Calculated properties

Calculations on Ba<sub>2</sub>MnNbO<sub>6</sub> (space group I4/mmm, No. 139) with r2SCAN+U shifted to the HSE06 gap yield a refractive index at long wavelengths of 2.18, an electronic permittivity of 4.74, a refractive index at 589 nm of 2.25, a birefringence at long wavelengths of 0.119, a birefringence at 589 nm of 0.156 and an onset of direct absorption at 1 per μm of 2.91 eV.
Calculations on KBa<sub>2</sub>PaO<sub>5</sub> (space group Immm, No. 71) with r2SCAN shifted to the HSE06 gap + spin-orbit coupling yield a refractive index at long wavelengths of 1.85, an electronic permittivity of 3.42, a refractive index at 589 nm of 1.88, a birefringence at long wavelengths of 0.058, a birefringence at 589 nm of 0.062 and a Abbe number of 36.
Calculations on Mg(HSeO<sub>3</sub>)<sub>2</sub>·4H<sub>2</sub>O (space group C2/c, No. 15) with r2SCAN+rVV10 shifted to the HSE06 gap yield a refractive index at long wavelengths of 1.60, an electronic permittivity of 2.55, a refractive index at 589 nm of 1.61, a birefringence at long wavelengths of 0.064, a birefringence at 589 nm of 0.069 and a Abbe number of 49.
Calculations on RaSrZrSnO<sub>6</sub> (space group F-43m, No. 216) with r2SCAN shifted to the HSE06 gap yield a refractive index at long wavelengths of 1.98, an electronic permittivity of 3.92, a refractive index at 589 nm of 2.01, a Abbe number of 42, an onset of direct absorption at 1 per μm of 6.18 eV and a calculated onset above band gap of 0.39 eV.
With r2SCAN+rVV10 shifted to the HSE06 gap, we obtain for Sr(OH)Cl·2H<sub>2</sub>O (space group P4/nmm, No. 129) a refractive index at long wavelengths of 1.62, an electronic permittivity of 2.64, a refractive index at 589 nm of 1.64, a birefringence at long wavelengths of 0.007, a birefringence at 589 nm of 0.009 and a Abbe number of 63.
With r2SCAN+rVV10 shifted to the HSE06 gap, we obtain for Cs2B12Cl12 (space group Fm-3) a refractive index at long wavelengths of 1.69, an electronic permittivity of 2.85, a refractive index at 589 nm of 1.71, a Abbe number of 42, an onset of direct absorption at 1 per μm of 5.16 eV and a calculated onset above band gap of 0.39 eV.
Calculations on SrCrP<sub>2</sub>O<sub>7</sub> (space group P2<sub>1</sub>/c, No. 14) with r2SCAN+U shifted to the HSE06 gap yield a refractive index at long wavelengths of 1.64, an electronic permittivity of 2.68, a refractive index at 589 nm of 1.65, a birefringence at long wavelengths of 0.008, a birefringence at 589 nm of 0.009 and a Abbe number of 75.
Calculations on YO (space group Pmmn) with r2SCAN shifted to the HSE06 gap yield a refractive index at long wavelengths of 3.00, an electronic permittivity of 8.98, a refractive index at 589 nm of 2.53, a birefringence at long wavelengths of 0.162, a birefringence at 589 nm of 0.985 and an onset of direct absorption at 1 per μm of 0.92 eV.
Calculations on C<sub>10</sub>H<sub>10</sub>S<sub>8</sub> (space group P-1, No. 2) with r2SCAN+rVV10 shifted to the HSE06 gap yield a refractive index at long wavelengths of 2.01, an electronic permittivity of 4.05, a refractive index at 589 nm of 2.13, a birefringence at long wavelengths of 0.456, a birefringence at 589 nm of 0.571 and an onset of direct absorption at 1 per μm of 2.68 eV.
With r2SCAN shifted to the HSE06 gap, we obtain for Ag4RhF7 (space group C2/m) a refractive index at long wavelengths of 1.86, an electronic permittivity of 3.46, a refractive index at 589 nm of 2.00, a birefringence at long wavelengths of 0.086, a birefringence at 589 nm of 0.078 and an onset of direct absorption at 1 per μm of 2.10 eV.
Calculations on Mg3TeO6 (space group R-3) with r2SCAN shifted to the HSE06 gap yield a refractive index at long wavelengths of 1.75, an electronic permittivity of 3.05, a refractive index at 589 nm of 1.77, a birefringence at long wavelengths of 0.004, a birefringence at 589 nm of 0.004 and a Abbe number of 52.
Calculations on Tl<sub>2</sub>AgInF<sub>6</sub> (space group Fm-3m, No. 225) with r2SCAN shifted to the HSE06 gap yield a refractive index at long wavelengths of 1.74, an electronic permittivity of 3.03, a refractive index at 589 nm of 1.77, a Abbe number of 33, an onset of direct absorption at 1 per μm of 4.49 eV and a calculated onset above band gap of 0.61 eV.
With r2SCAN shifted to the HSE06 gap + spin-orbit coupling, we obtain for K2UZrO6 (space group Fm-3m) a refractive index at long wavelengths of 2.02, an electronic permittivity of 4.07, a refractive index at 589 nm of 2.08, a Abbe number of 24, an onset of direct absorption at 1 per μm of 3.66 eV and a calculated onset above band gap of 0.09 eV.
With r2SCAN+rVV10 shifted to the HSE06 gap, we obtain for KReH<sub>2</sub>Cl<sub>8</sub> (space group P-1, No. 2) a refractive index at long wavelengths of 2.23, an electronic permittivity of 4.98, a refractive index at 589 nm of 1.97, a birefringence at long wavelengths of 0.750, a birefringence at 589 nm of 0.726 and an onset of direct absorption at 1 per μm of 1.26 eV.
Calculations on Ga<sub>2</sub>Te<sub>5</sub> (space group Cmc2<sub>1</sub>, No. 36) with r2SCAN+rVV10 shifted to the HSE06 gap yield a refractive index at long wavelengths of 3.68, an electronic permittivity of 13.5, a refractive index at 589 nm of 4.53, a birefringence at long wavelengths of 0.858, a birefringence at 589 nm of 1.405 and an onset of direct absorption at 1 per μm of 1.35 eV.
With r2SCAN+rVV10 shifted to the HSE06 gap, we obtain for KHF (space group C2/m, No. 12) a refractive index at long wavelengths of 1.36, an electronic permittivity of 1.84, a refractive index at 589 nm of 1.36, a birefringence at long wavelengths of 0.036, a birefringence at 589 nm of 0.038 and a Abbe number of 89.
Calculations on KNa<sub>2</sub>SnF<sub>8</sub> (space group P2/m, No. 10) with r2SCAN shifted to the HSE06 gap yield a refractive index at long wavelengths of 1.39, an electronic permittivity of 1.92, a refractive index at 589 nm of 1.40, a birefringence at long wavelengths of 0.125, a birefringence at 589 nm of 0.147 and a Abbe number of 41.
Calculations on Ba<sub>11</sub>Cd<sub>6</sub>Sb<sub>12</sub> (space group C2/m, No. 12) with r2SCAN+rVV10 shifted to the HSE06 gap yield a refractive index at long wavelengths of 3.38, an electronic permittivity of 11.4, a refractive index at 589 nm of 4.14, a birefringence at long wavelengths of 0.213, a birefringence at 589 nm of 0.169 and an onset of direct absorption at 1 per μm of 1.01 eV.
With r2SCAN+rVV10 shifted to the HSE06 gap, we obtain for Rb<sub>2</sub>(SH)I (space group P2<sub>1</sub>/m, No. 11) a refractive index at long wavelengths of 1.70, an electronic permittivity of 2.87, a refractive index at 589 nm of 1.73, a birefringence at long wavelengths of 0.007, a birefringence at 589 nm of 0.011 and a Abbe number of 28.
With r2SCAN+U shifted to the HSE06 gap, we obtain for BaSrVF<sub>6</sub> (space group P-31c, No. 163) a refractive index at long wavelengths of 1.46, an electronic permittivity of 2.14, a refractive index at 589 nm of 1.47, a birefringence at long wavelengths of 0.018, a birefringence at 589 nm of 0.019 and a Abbe number of 72.
With r2SCAN shifted to the HSE06 gap, we obtain for Sr<sub>2</sub>CuRh<sub>3</sub>O<sub>8</sub> (space group Cm, No. 8) a refractive index at long wavelengths of 3.03, an electronic permittivity of 9.18, a refractive index at 589 nm of 1.95, a birefringence at long wavelengths of 0.947, a birefringence at 589 nm of 0.788 and an onset of direct absorption at 1 per μm of 1.01 eV.
Calculations on Rb<sub>3</sub>Sc(BO<sub>3</sub>)<sub>2</sub> (space group P-3m1, No. 164) with r2SCAN shifted to the HSE06 gap yield a refractive index at long wavelengths of 1.69, an electronic permittivity of 2.85, a refractive index at 589 nm of 1.71, a birefringence at long wavelengths of 0.056, a birefringence at 589 nm of 0.060 and a Abbe number of 48.
With r2SCAN+rVV10 shifted to the HSE06 gap, we obtain for MnMoS<sub>4</sub> (space group Cmm2, No. 35) a refractive index at long wavelengths of 3.76, an electronic permittivity of 14.2, a refractive index at 589 nm of 4.11, a birefringence at long wavelengths of 0.953, a birefringence at 589 nm of 1.308 and an onset of direct absorption at 1 per μm of 1.04 eV.
With r2SCAN+rVV10 shifted to the HSE06 gap, we obtain for FrAlP<sub>2</sub>S<sub>7</sub> (space group C2, No. 5) a refractive index at long wavelengths of 2.17, an electronic permittivity of 4.73, a refractive index at 589 nm of 2.26, a birefringence at long wavelengths of 0.151, a birefringence at 589 nm of 0.188 and a Abbe number of 19.
Calculations on Cs<sub>2</sub>Bi<sub>2</sub>ZnS<sub>5</sub> (space group Pnma, No. 62) with r2SCAN+rVV10 shifted to the HSE06 gap yield a refractive index at long wavelengths of 2.57, an electronic permittivity of 6.63, a refractive index at 589 nm of 2.83, a birefringence at long wavelengths of 0.225, a birefringence at 589 nm of 0.389 and an onset of direct absorption at 1 per μm of 2.51 eV.
With r2SCAN+rVV10 shifted to the HSE06 gap, we obtain for C<sub>14</sub>H<sub>13</sub>BrClN<sub>3</sub>O<sub>3</sub> (space group P-1, No. 2) a refractive index at long wavelengths of 1.86, an electronic permittivity of 3.45, a refractive index at 589 nm of 1.95, a birefringence at long wavelengths of 0.559, a birefringence at 589 nm of 0.698 and a Abbe number of 11.
Calculations on NdOsH<sub>5</sub> (space group Cmcm, No. 63) with r2SCAN shifted to the HSE06 gap yield a refractive index at long wavelengths of 2.69, an electronic permittivity of 7.23, a refractive index at 589 nm of 2.93, a birefringence at long wavelengths of 0.252, a birefringence at 589 nm of 0.509 and an onset of direct absorption at 1 per μm of 2.55 eV.
Calculations on KNa<sub>2</sub>NpF<sub>6</sub> (space group R3, No. 146) with r2SCAN shifted to the HSE06 gap yield a refractive index at long wavelengths of 1.47, an electronic permittivity of 2.15, a refractive index at 589 nm of 1.48, a birefringence at long wavelengths of 0.017, a birefringence at 589 nm of 0.023 and a Abbe number of 39.
Calculations on NaLiZn<sub>2</sub>F<sub>6</sub> (space group C2/c, No. 15) with r2SCAN shifted to the HSE06 gap yield a refractive index at long wavelengths of 1.38, an electronic permittivity of 1.89, a refractive index at 589 nm of 1.38, a birefringence at long wavelengths of 0.011, a birefringence at 589 nm of 0.012 and a Abbe number of 84.
Calculations on Rb3InOS2 (space group C2/m) with r2SCAN+rVV10 shifted to the HSE06 gap yield a refractive index at long wavelengths of 1.86, an electronic permittivity of 3.45, a refractive index at 589 nm of 1.92, a birefringence at long wavelengths of 0.107, a birefringence at 589 nm of 0.132 and a Abbe number of 17.
Calculations on Y<sub>2</sub>MgIrO<sub>6</sub> (space group P2<sub>1</sub>/c, No. 14) with r2SCAN shifted to the HSE06 gap yield a refractive index at long wavelengths of 2.37, an electronic permittivity of 5.63, a refractive index at 589 nm of 1.50, a birefringence at long wavelengths of 0.199, a birefringence at 589 nm of 0.416 and an onset of direct absorption at 1 per μm of 1.54 eV.
With r2SCAN+rVV10 shifted to the HSE06 gap, we obtain for BaBi<sub>2</sub>SnS<sub>6</sub> (space group R3, No. 146) a refractive index at long wavelengths of 3.01, an electronic permittivity of 9.05, a refractive index at 589 nm of 3.85, a birefringence at long wavelengths of 0.023, a birefringence at 589 nm of 0.184 and an onset of direct absorption at 1 per μm of 1.95 eV.